spinel CdMn<sub>2</sub>O<sub>4</sub> by r2SCAN+U => calculated density 5.66 g/cm^3, E<sub>compound</sub> − E<sub>competing</sub> phases -20 meV per atom